Compound; Space group; Theory; Remark; Result
SI₂; No. 136; rev-vdW-DF2; -; "cell volume 221.7 Å³; number of atoms in the cell 6; volume per atom 36.95 Å³"
Pd₄Ni₂Ge₂Si; No. 38; PET-OMat-S (machine-learned potential); -; "cell volume 251.4 Å³; number of atoms in the cell 18"
Na₂Li₃Fe₅O₁₀; No. 6; r2SCAN+U; -; "cell volume 784.8 Å³; number of formula units Z 4"
Re₂NiP; No. 82; DFT-r2SCAN; -; "cell volume 407.7 Å³; number of formula units Z 8; volume per atom 12.74 Å³"
CH₄N₂Te; No. 62; HSE06+D3; -; cell volume (Z = 4) 451.4 Å³
Ca₂SeTe; No. 123; DFT-PBEsol; -; "cell volume 113.3 Å³; number of formula units Z 1; volume per atom 28.33 Å³"
Ga2Al3PAs4; Imm2; DFT-PBEsol; doubtful: it relaxed to a cell whose proportions differ from the given one's by over 8%; "cell volume (20 atoms) 446.0 Å³; volume per atom 22.30 Å³"
NbAs; No. 187; DFT-PBEsol; -; "cell volume 34.55 Å³; number of atoms in the cell 2; volume per atom 17.28 Å³"